First-principles data

| crystal | symmetry | method | remark | result |
|---|---|---|---|---|
| MgRh2Zn2 | C2/m | r2SCAN | - | calculated VBM–CBM gap 0.00 eV |
| WPdPt4 | Pmmm | r2SCAN | - | avg. Bader vol. (W) 12.7 Å3; avg. Bader vol. (Pd) 14.2 Å3; avg. Bader vol. (Pt) 16.1 Å3 |
| LiBiF4 | I41/a | r2SCAN | - | mean Bader effective charge QB of Li 0.92 e; mean Bader effective charge QB of Bi 2.29 e; mean Bader effective charge QB of F -0.80 e |
| Sr3Au4Ge4 | Immm | r2SCAN | - | reflectivity (450 nm) 45 %; reflectivity (550 nm) 51 %; reflectivity (633 nm) 61 %; reflectivity (650 nm) 63 % |
| LaCoB3O7 | Cmme | r2SCAN+U | - | root-mean-square displacement of La along one axis at 0 K 0.033 Å; root-mean-square displacement of Co along one axis at 0 K 0.038 Å; root-mean-square displacement of B along one axis at 0 K 0.049 Å; root-mean-square displacement of O along one axis at 0 K 0.049 Å |
| SrNiAl3 | Pnma | r2SCAN | - | Ni–Al nearest-neighbor distance 2.36 Å; Sr–Al nearest-neighbor distance 3.17 Å |
| Zn3SeTe2 | P63mc | SOGGA | doubtful | mean high-frequency relative permittivity 8.742; mean long-wavelength refractive index 2.957 |
| ZrVCoSi2 | I-4m2 | PBEsol+DMFT | - | largest paramagnetic-state d-shell local moment at long times 1.208 Bohr magnetons; max. d-shell μ_inst 2.154 Bohr magnetons |